Calculated properties

hexagonal PtPb, (10-10) surface plane, outermost layer Pb, subsurface 2 Pt | DFT-r2SCAN | half the trace of the surface stress tensor (tensile positive): 0.9 N/m
LaPdAl2 (space group Cmcm), (001) surface, ending in Al over LaPd | DFT-r2SCAN | half the trace of the surface stress tensor (tensile positive): 1.4 N/m
CaGa2Al2 (space group I4/mmm), (001) surface, ending in half a plane of Ca over Ga | DFT-r2SCAN | half the trace of the surface stress tensor (tensile positive): 2.8 N/m
Sc₆SiS₅ (space group C2/m, monoclinic), (010) surface plane, outermost layer Sc₂S₂, subsurface Sc₂SiS | DFT-r2SCAN | half the trace of the surface stress tensor (tensile positive): 1.2 N/m
Hf3Cu4Si4 (space group Immm), (100) surface, ending in Hf3Cu4Si4 over Hf3Cu4Si4 | DFT-r2SCAN | half the trace of the surface stress tensor (tensile positive): 2.4 N/m
YAg₂Zn₃ (space group P6/mmm, hexagonal), (0001) surface plane, outermost layer a half layer of Zn, subsurface YAg₂ | DFT-r2SCAN | half the trace of the surface stress tensor (tensile positive): 0.4 N/m
NiTi₂O₅ (space group Cmcm, orthorhombic), (100) surface plane, outermost layer NiTi₂O₅, subsurface NiTi₂O₅ | r²SCAN+U | half the trace of the surface stress tensor (tensile positive): 1.8 N/m
CdZnTe₂ (space group I-42d, tetragonal), (110) surface plane, outermost layer Te, subsurface CdZn | r²SCAN+rVV10 | half the trace of the surface stress tensor (tensile positive): 0.3 N/m
Fe2Co3Ni2 (space group C2/m), (001) surface, ending in half a plane of Co over Fe | DFT-r2SCAN | half the trace of the surface stress tensor (tensile positive): 1.2 N/m
C14 NdRe₂, (0001) surface plane, outermost layer a half layer of Re, subsurface Nd | DFT-r2SCAN | half the trace of the surface stress tensor (tensile positive): 3.8 N/m
Cs₃Y₂Br₉ (space group R-3c, rhombohedral), (10-11) surface plane, outermost layer Br (out of CsBr₂), subsurface Br, CsBr (out of CsBr₂) and Y | r²SCAN+rVV10 | half the trace of the surface stress tensor (tensile positive): 0.1 N/m
η-Mn₃N₂ (space group I4/mmm, tetragonal), (112) surface plane, outermost layer MnN, subsurface Mn | DFT-r2SCAN | half the trace of the surface stress tensor (tensile positive): 2.5 N/m